[r²SCAN] zavaritskite (BiOF) in P4/nmm, (101) surface, ending in F over O, from the bulk band edges: valence band maximum below the vacuum level = 7.00 eV
[HSE] AgTlInAlF6 in F-43m: max. Γ phonon freq. (computed cell) = 544.3 cm⁻¹
[r²SCAN+rVV10] Ag2InGeSe4 in Pmn21: Vzz(Ge) = -1.48 ×10²¹ V/m², asymmetry parameter η of the Ge EFG tensor = 0.02, size of the Ge NMR quadrupolar coupling CQ = 7.02 MHz, highest Ge NQR frequency = 1.17 MHz
[r²SCAN+rVV10] Zr2Te3 in R-3: incompressibility = 58 GPa